First-principles data

delta-aluminum oxyhydroxide [Pmn21] by r2SCAN meta-GGA => optical permittivity ε_opt 3.01, min. optical phonon freq. (Γ point) 286 1/cm, highest phonon frequency at Γ with the non-analytical term correction 2880 1/cm
Rb2AgRhI6 [P-3m1] by r2SCAN meta-GGA => optical permittivity ε_opt 4.75
PbCdF6 [R-3] by r2SCAN meta-GGA => optical permittivity ε_opt 2.53, min. optical phonon freq. (Γ point) 93 1/cm, highest phonon frequency at Γ with the non-analytical term correction 554 1/cm
tellurium dichloride [P21/m] by r2SCAN meta-GGA => optical permittivity ε_opt 7.68
KAg2P [Fddd] by r2SCAN meta-GGA => optical permittivity ε_opt 8.53
LiIn(CO3)2 [C2/c] by HSE06 hybrid DFT => optical permittivity ε_opt 2.75, min. optical phonon freq. (Γ point) 59 1/cm, highest phonon frequency at Γ with the non-analytical term correction 1679 1/cm
CsAuP [C2/m] by r2SCAN meta-GGA => optical permittivity ε_opt 7.73
Na2Ba2UO2S4 [P-1] by r2SCAN meta-GGA => optical permittivity ε_opt 4.77
LiSc(CN2)2 [P2/m] by r2SCAN meta-GGA => optical permittivity ε_opt 4.46
CaZrN2 [R-3m] by r2SCAN meta-GGA => optical permittivity ε_opt 8.59, lowest optical phonon frequency 133 1/cm, highest phonon frequency at Γ with the non-analytical term correction 615 1/cm, largest principal refractive index 3.03, maximum principal value of the zirconium Born effective charge tensor 6.43 e
NaLiF2 [P-4m2] by r2SCAN meta-GGA => optical permittivity ε_opt 1.75
niobium pentoxide [C2] by r2SCAN meta-GGA => optical permittivity ε_opt 5.21, lowest optical phonon frequency 65 1/cm, highest phonon frequency at Γ with the non-analytical term correction 989 1/cm, largest principal refractive index 2.29, maximum principal value of the niobium Born effective charge tensor 9.55 e
Au(NH3)Br [P21/m] by r2SCAN meta-GGA => optical permittivity ε_opt 3.83
rhombohedral copper scandium oxide by r2SCAN meta-GGA => optical permittivity ε_opt 5.51, min. optical phonon freq. (Γ point) 138 1/cm, highest phonon frequency at Γ with the non-analytical term correction 747 1/cm
CsVO3 [Pbcm] by r2SCAN meta-GGA => optical permittivity ε_opt 3.08, lowest optical phonon frequency 35 1/cm, largest principal refractive index 1.80, maximum principal value of the vanadium Born effective charge tensor 4.50 e
potassium tetrafluoroborate [I-42m] by GGA-PBEsol => optical permittivity ε_opt 1.74, min. optical phonon freq. (Γ point) 63 1/cm, highest phonon frequency at Γ with the non-analytical term correction 1116 1/cm, inverse effective dielectric constant (1/ε_∞ − 1/ε_0) 0.346
Na2Be3Al2F14 [P-1] by r2SCAN meta-GGA => optical permittivity ε_opt 1.69
Au3TaTe4 [P-43m] by GGA-PBEsol => optical permittivity ε_opt 10.69, min. optical phonon freq. (Γ point) 36 1/cm, highest phonon frequency at Γ with the non-analytical term correction 191 1/cm
AlSbTe [Pnma] by r2SCAN meta-GGA => optical permittivity ε_opt 9.55, min. optical phonon freq. (Γ point) 37 1/cm, highest phonon frequency at Γ with the non-analytical term correction 344 1/cm, inverse effective dielectric constant (1/ε_∞ − 1/ε_0) 0.0164
potassium aluminate [Pbca] by r2SCAN meta-GGA => optical permittivity ε_opt 2.59, lowest optical phonon frequency 25 1/cm, highest phonon frequency at Γ with the non-analytical term correction 932 1/cm, K vibrational wavenumber (in phase with its own images) 142 1/cm
NaSbO2 [C2/c] by HSE06 hybrid DFT => optical permittivity ε_opt 3.62, min. optical phonon freq. (Γ point) 87 1/cm, highest phonon frequency at Γ with the non-analytical term correction 674 1/cm
Ca3Ru(CN)4 [R3m] by r2SCAN meta-GGA => optical permittivity ε_opt 5.17
sodium tantalate [R3c] by GGA-PBEsol => optical permittivity ε_opt 5.15, min. optical phonon freq. (Γ point) 67 1/cm, highest phonon frequency at Γ with the non-analytical term correction 938 1/cm, mean polar phonon frequency 91 1/cm
CaZn(SCN)4 [P-1] by r2SCAN meta-GGA => optical permittivity ε_opt 3.16, min. optical phonon freq. (Γ point) -13 1/cm, highest phonon frequency at Γ with the non-analytical term correction 2208 1/cm
Cs3GaWO6 [Cmc21] by r2SCAN meta-GGA => optical permittivity ε_opt 2.81, min. optical phonon freq. (Γ point) 18 1/cm, highest phonon frequency at Γ with the non-analytical term correction 940 1/cm
vanadium dioxyfluoride [Pnma] by r2SCAN meta-GGA => optical permittivity ε_opt 4.10
stibiotantalite (TaSbO4) by r2SCAN meta-GGA => optical permittivity ε_opt 5.33, min. optical phonon freq. (Γ point) 41 1/cm, highest phonon frequency at Γ with the non-analytical term correction 930 1/cm, mean polar phonon frequency 63 1/cm
ZrTi2S6 [C2/m] by r2SCAN meta-GGA => optical permittivity ε_opt 12.23
P2Se2S [C2] by r2SCAN meta-GGA => optical permittivity ε_opt 7.01
LiTl2LaCl6 [Fm-3m] by r2SCAN meta-GGA => optical permittivity ε_opt 3.44
SnO2 [Pnma] by r2SCAN meta-GGA => optical permittivity ε_opt 3.85 [lab value: SnO2 (rutile, P42/mnm): electronic permittivity = 3.92 (low temperature)]
Sr4As2O [I4/mmm] by r2SCAN meta-GGA => optical permittivity ε_opt 6.71